DFT results

TiMoSSe3 (P3m1) / HISS (remark: doubtful) / calculated minimum vertical band gap 1.308 eV
CoRhPt4 (Cmme), superlattice period 2 + 2 / DFT (r2SCAN) / mean Co–neighbor distance (12 nearest neighbors) 2.690 angstrom